{"formula": "Ge2C", "sg": "No. 119", "xc": "MS-B86bl", "conventional cell volume [Å³]": 182.2, "number of formula units Z": 4, "volume per atom [Å³]": 15.18}
{"formula": "SrYGa2", "sg": "No. 59", "xc": "DFT (PBE)", "unit cell volume [Å³]": 220.7, "number of atoms in the cell": 8}
{"formula": "Hf2TaAlC4", "sg": "Pmmm", "xc": "hybrid DFT (HSE06)", "volume of the conventional unit cell [Å³]": 92.31, "number of atoms in the cell": 8, "volume per atom [Å³]": 11.54}
{"formula": "InGa2AlP4", "sg": "No. 160", "xc": "GFN1-xTB (tight binding)", "cell volume (hexagonal axes) [Å³]": 1101, "number of formula units Z": 6}